DFT results

| Formula | Symmetry | Theory | Result |
|---|---|---|---|
| CsKSiF6 | F-43m | PBEsol | unit cell volume (36 atoms) 626.6 Å³ |
| KNbO3 | P4mm | PBEsol | volume of the conventional unit cell (5 atoms) 64.01 Å³ |
| Sr2TiOsO6 | Fm-3m | LAK | unit cell volume 499.8 Å³; number of atoms in the cell 40 |
| Cu2In2TeS3 | C2 | LDA | unit-cell volume 351.3 Å³; number of formula units Z 2 |
| SnPbZrTiO6 | R3m | LDA+U | volume of the conventional unit cell (hexagonal axes) 392.7 Å³; number of formula units Z 3 |
| B2 TiNi | - | WC | cell volume (2 atoms) 26.02 Å³ |
| Mg2Pd9Te | P4/mmm | r2SCAN | conventional cell volume 187.9 Å³; number of atoms in the cell 12 |
| PtTe5 | P21/m | r2SCAN+rVV10 | cell volume (Z = 4) 731.0 Å³ |